DFT results

compound & space group & functional & result \\
\hline
silver manganese fluoride (AgMnF6) & No. 2 & r²SCAN+U & E above hull 0.0 meV atom⁻¹; volumetric mass density 4.53 g cm⁻³ \\
copper mercury oxide (Cu2HgO4) & No. 88 & r²SCAN & E above hull 0.0 meV atom⁻¹; energy of cohesion 3.36 eV atom⁻¹; volumetric mass density 8.38 g cm⁻³; ΔEf with SOC -0.558 eV atom⁻¹ \\
lithium niobate-type ZnGeO3 & - & r²SCAN & E above hull 81 meV atom⁻¹; energy of cohesion 4.47 eV atom⁻¹; volumetric mass density 6.52 g cm⁻³ \\
Cs2PdCl2F4 & No. 139 & r²SCAN & E above hull 21 meV atom⁻¹; energy of cohesion 3.32 eV atom⁻¹; volumetric mass density 4.22 g cm⁻³ \\